r2SCAN run on LaPdGa3 (space group Cmcm) finished: energy above hull = 0.0 meV/atom, cohesive energy = 4.13 eV/atom, states at Fermi level = 0.42 per eV per atom, unenhanced Sommerfeld coefficient = 4.90 mJ/(mol K²), density = 7.65 g/cm³
r2SCAN+U+rVV10 run on Tl3AgMn2Br9 (space group P-3m1) finished: energy above hull = 51 meV/atom, states at Fermi level = 0.12 per eV per atom, unenhanced Sommerfeld coefficient = 4.1 mJ/(mol K²), density = 5.86 g/cm³, formation energy with spin-orbit coupling = -0.884 eV/atom
r2SCAN run on La2YGe2 (space group P4/mbm) finished: energy above hull = 39 meV/atom, cohesive energy = 4.84 eV/atom, states at Fermi level = 0.26 per eV per atom, unenhanced Sommerfeld coefficient = 3.10 mJ/(mol K²), density = 6.06 g/cm³
r2SCAN run on Pa2O2Se (space group P-3m1) finished: energy above hull = 0.0 meV/atom, cohesive energy = 7.04 eV/atom, states at Fermi level = 0.71 per eV per atom, unenhanced Sommerfeld coefficient = 8.35 mJ/(mol K²), density = 10.63 g/cm³, formation energy with spin-orbit coupling = -2.865 eV/atom
r2SCAN run on Mn (space group I-43m) finished: energy above hull = 119 meV/atom, cohesive energy = 3.11 eV/atom, states at Fermi level = 0.92 per eV per atom, unenhanced Sommerfeld coefficient = 2.17 mJ/(mol K²), density = 6.38 g/cm³ [measured: cohesive energy 283.3 kJ/mol (enthalpy of atomisation), Sommerfeld coefficient 13.8 mJ/(mol K²) (α), density 7.44 g/cm³ (α, body-centered cubic)]
r2SCAN run on Ba5Sr2Mg (space group Pmc21) finished: energy above hull = 31 meV/atom, cohesive energy = 1.94 eV/atom, states at Fermi level = 0.91 per eV per atom, unenhanced Sommerfeld coefficient = 17.12 mJ/(mol K²), density = 3.15 g/cm³
r2SCAN run on Cu3Ag4 (space group I4/mmm) finished: energy above hull = 52 meV/atom, cohesive energy = 3.26 eV/atom, states at Fermi level = 0.28 per eV per atom, unenhanced Sommerfeld coefficient = 4.62 mJ/(mol K²), density = 9.98 g/cm³
r2SCAN+rVV10 run on La4CuTe3 (space group Cmmm) finished: energy above hull = 53 meV/atom, cohesive energy = 4.94 eV/atom, states at Fermi level = 0.63 per eV per atom, unenhanced Sommerfeld coefficient = 11.92 mJ/(mol K²), density = 6.41 g/cm³, formation energy with spin-orbit coupling = -1.362 eV/atom
r2SCAN run on Ba4Ru3O10 (space group I4/mmm) finished: energy above hull = 22 meV/atom, cohesive energy = 5.40 eV/atom, states at Fermi level = 0.19 per eV per atom, unenhanced Sommerfeld coefficient = 7.8 mJ/(mol K²), density = 7.09 g/cm³
r2SCAN run on Ca2AuAl7 (space group P4mm) finished: energy above hull = 0.0 meV/atom, cohesive energy = 3.67 eV/atom, states at Fermi level = 0.24 per eV per atom, unenhanced Sommerfeld coefficient = 5.6 mJ/(mol K²), density = 3.78 g/cm³, formation energy with spin-orbit coupling = -0.409 eV/atom
r2SCAN+rVV10 run on SrHf4S8 (space group C2/m) finished: energy above hull = 24 meV/atom, cohesive energy = 6.00 eV/atom, states at Fermi level = 0.33 per eV per atom, unenhanced Sommerfeld coefficient = 10.1 mJ/(mol K²), density = 5.43 g/cm³, formation energy with spin-orbit coupling = -1.896 eV/atom
r2SCAN run on Ca3MgZn4 (space group P4/mmm) finished: energy above hull = 81 meV/atom, cohesive energy = 1.92 eV/atom, states at Fermi level = 0.52 per eV per atom, unenhanced Sommerfeld coefficient = 9.76 mJ/(mol K²), density = 3.73 g/cm³
r2SCAN run on HoMn6Sn6 (space group P6/mmm) finished: energy above hull = 2 meV/atom, states at Fermi level = 0.52 per eV per atom, unenhanced Sommerfeld coefficient = 16.0 mJ/(mol K²), density = 8.02 g/cm³, net moment without 4f moments = 0.00 μB per formula unit, formation energy with spin-orbit coupling = -0.185 eV/atom
r2SCAN run on Ag2Zn2Ga3 (space group C2/m) finished: energy above hull = 100 meV/atom, cohesive energy = 2.39 eV/atom, states at Fermi level = 0.26 per eV per atom, unenhanced Sommerfeld coefficient = 4.27 mJ/(mol K²), density = 7.89 g/cm³
r2SCAN run on Mo6GaAl (space group Pm-3) finished: energy above hull = 0.0 meV/atom, cohesive energy = 5.25 eV/atom, states at Fermi level = 0.45 per eV per atom, unenhanced Sommerfeld coefficient = 8.48 mJ/(mol K²), density = 9.25 g/cm³
r2SCAN run on LaPtGa2Al (space group Imm2) finished: energy above hull = 20 meV/atom, cohesive energy = 4.72 eV/atom, states at Fermi level = 0.46 per eV per atom, unenhanced Sommerfeld coefficient = 5.35 mJ/(mol K²), density = 8.29 g/cm³, formation energy with spin-orbit coupling = -0.941 eV/atom
r2SCAN run on ScZrNiIr (space group F-43m) finished: energy above hull = 41 meV/atom, cohesive energy = 6.12 eV/atom, states at Fermi level = 0.70 per eV per atom, unenhanced Sommerfeld coefficient = 6.64 mJ/(mol K²), density = 9.61 g/cm³, formation energy with spin-orbit coupling = -0.744 eV/atom
r2SCAN run on IrAg2Zn5 (space group I4/mmm) finished: energy above hull = 33 meV/atom, cohesive energy = 2.67 eV/atom, states at Fermi level = 0.26 per eV per atom, unenhanced Sommerfeld coefficient = 4.88 mJ/(mol K²), density = 10.47 g/cm³, formation energy with spin-orbit coupling = -0.137 eV/atom
r2SCAN run on V12Pt3As (space group Pmmm) finished: energy above hull = 18 meV/atom, cohesive energy = 5.23 eV/atom, states at Fermi level = 1.22 per eV per atom, unenhanced Sommerfeld coefficient = 46.1 mJ/(mol K²), density = 9.73 g/cm³, formation energy with spin-orbit coupling = -0.492 eV/atom
r2SCAN run on PtAg6 (space group R-3m) finished: energy above hull = 49 meV/atom, cohesive energy = 3.25 eV/atom, states at Fermi level = 0.25 per eV per atom, unenhanced Sommerfeld coefficient = 4.06 mJ/(mol K²), density = 11.74 g/cm³, formation energy with spin-orbit coupling = 0.031 eV/atom
r2SCAN run on Ba3Pd2Zn2 (space group Immm) finished: energy above hull = 43 meV/atom, cohesive energy = 2.92 eV/atom, states at Fermi level = 0.65 per eV per atom, unenhanced Sommerfeld coefficient = 10.71 mJ/(mol K²), density = 5.96 g/cm³
r2SCAN run on Mn4CuAlC2 (space group P-6m2) finished: energy above hull = 58 meV/atom, cohesive energy = 4.54 eV/atom, states at Fermi level = 0.24 per eV per atom, unenhanced Sommerfeld coefficient = 4.40 mJ/(mol K²), density = 6.23 g/cm³
r2SCAN+U run on La2CoRhO6 (space group C2/m) finished: energy above hull = 10 meV/atom, states at Fermi level = 0.07 per eV per atom, unenhanced Sommerfeld coefficient = 1.8 mJ/(mol K²), density = 7.21 g/cm³
r2SCAN run on Ba2PtIn6 (space group P-3m1) finished: energy above hull = 92 meV/atom, cohesive energy = 3.23 eV/atom, states at Fermi level = 0.57 per eV per atom, unenhanced Sommerfeld coefficient = 12.15 mJ/(mol K²), density = 7.51 g/cm³, formation energy with spin-orbit coupling = -0.550 eV/atom